Simulation summary

hybrid DFT (HSE06) run on RbK2Cu3As2 [R-3m, no. 166] finished: calculated band-gap energy = 2.07 eV
r²SCAN+U run on CsRbWF6 [P-31c, no. 163] finished: calculated band-gap energy = 2.31 eV
hybrid DFT (HSE06) run on Ag2HgGeSe2Te2 [Fmm2] finished: calculated band-gap energy = 0.37 eV
PBE0 run on BaLa2In2Se7 [Pbam, no. 55] finished: calculated band-gap energy = 2.25 eV